Rb<sub>2</sub>CrO<sub>4</sub> (Pnma), conduction electrons | HSE06 + spin-orbit coupling (remark: The electrons are so heavy that they may hop rather than move in bands, which the calculation assumes) | Seebeck coefficient at 300 K (doping 1e+18 per cm³) -738 μV/K | Seebeck coefficient at 300 K (doping 1e+19 per cm³) -539 μV/K | Seebeck coefficient at 300 K (doping 1e+20 per cm³) -343 μV/K | Seebeck coefficient at 300 K (doping 1e+21 per cm³) -157 μV/K
CuAlOSe (P4/nmm), holes | r²SCAN + spin-orbit coupling (remark: The undoped crystal's own electrons and holes change the coefficient by 10 μV/K or more up to 10²¹ per cm³ at 300 K, up to 10²¹ at 600 K and up to 10²¹ at 900 K, and the second set's often at heavier doping and lower temperature too. Those values hang on the overlap, and on giving electrons and holes the same relaxation time. r2SCAN can close a real gap. HSE06 gives these bands no gap) | Seebeck coefficient at 300 K (doping 1e+18 per cm³) 39 μV/K | Seebeck coefficient at 300 K (doping 1e+19 per cm³) 39 μV/K | Seebeck coefficient at 300 K (doping 1e+20 per cm³) 39 μV/K | Seebeck coefficient at 300 K (doping 1e+21 per cm³) 37 μV/K